Simulation summary

We ran r2SCAN+rVV10 on Tl2SnO3 in Pnma and found that its volume of the unit cell is 407.8 Å³ and its number of formula units Z is 4.
We ran MACE-MPA-0 (machine-learned potential) on hexagonal Laves phase HfFe2 and found that its unit-cell volume (12 atoms) is 171.1 Å³.
We ran r2SCAN+rVV10 on Si3S7 in No. 14 and found that its conventional cell volume is 951.6 Å³, its number of formula units Z is 4 and its volume per atom is 23.79 Å³.
We ran Stillinger-Weber (force field) on Hg6SSe2Te3 in No. 156 and found that its unit cell volume is 362.6 Å³ and its number of atoms in the cell is 12.
We ran DFT (r2SCAN) on Ba2NF in R-3m and found that its unit cell volume (hexagonal axes) is 275.2 Å³ and its number of atoms in the cell is 12.
We ran r2SCAN+rVV10 on B3C2N5 in No. 156 and found that its volume of the unit cell is 62.10 Å³, its number of atoms in the cell is 10 and its volume per atom is 6.210 Å³.
We ran rVV10 on C10H6Ga2F4N4 in No. 12 and found that its unit cell volume is 614.2 Å³ and its number of atoms in the cell is 52.
When Cs3In2I5 in C2/m is calculated with DFT (r2SCAN), the conventional cell volume is 1035 Å³ and the number of formula units Z is 2.
When Ca2ScNbO6 in Fm-3m is calculated with DFT (PBEsol), the unit cell volume is 507.7 Å³, the number of formula units Z is 4 and the volume per atom is 12.69 Å³.
When ScTiCu4GaAl in No. 123 is calculated with DFT (r2SCAN), the volume of the unit cell is 111.0 Å³ and the number of atoms in the cell is 8.
When ZrWIr6 in No. 187 is calculated with DFT (r2SCAN), the cell volume is 119.6 Å³ and the number of atoms in the cell is 8.
When rock-salt InP is calculated with DFT (r2SCAN), the unit cell volume is 166.1 Å³ and the number of atoms in the cell is 8.
When B20 ReSi is calculated with PET-OMATPES (a learned potential that was trained on r2SCAN), at its own relaxed structure and not DFT's, the unit cell volume is 108.9 Å³, the number of atoms in the cell is 8 and the volume per atom is 13.61 Å³.
We ran DFT (r2SCAN) on Ca3ZnN4 in No. 123 and found that its volume of the unit cell (8 atoms) is 122.6 Å³.
We ran DFT (LDA) on TaNb2S6 in No. 8 and found that its conventional cell volume is 326.2 Å³ and its number of formula units Z is 2.
We ran TPSS on Mg2C3 in No. 58 and found that its unit cell volume is 126.7 Å³ and its number of formula units Z is 2.
When TaH2 in No. 225 is calculated with DFT (r2SCAN), the unit cell volume is 92.09 Å³ and the number of formula units Z is 4.
We ran DFT (r2SCAN) on Mg14ZnBi in No. 187 and found that its conventional cell volume is 357.3 Å³ and its number of formula units Z is 1.
When tetradymite-type Sb2Te2Se is calculated with r2SCAN+D4, the volume of the conventional unit cell (hexagonal axes, 15 atoms) is 469.5 Å³.
We ran DFT (r2SCAN) on SmFeSb3 in No. 57 and found that its unit cell volume (40 atoms) is 974.0 Å³.
We ran HSEsol on MgCdZn2S4 in No. 8 and found that its volume of the conventional unit cell is 340.3 Å³, its number of atoms in the cell is 16 and its volume per atom is 21.27 Å³.
We ran r2SCAN+rVV10 on IrTe6F3 in No. 167 and found that its cell volume V (hexagonal axes, Z = 6) is 1586 Å³.
We ran DFT (r2SCAN) on NbGeSb in No. 129 and found that its unit-cell volume is 114.8 Å³ and its number of formula units Z is 2.
When Zn3Se2Te in No. 119 is calculated with DFT (r2SCAN), the cell volume is 295.3 Å³ and the number of formula units Z is 2.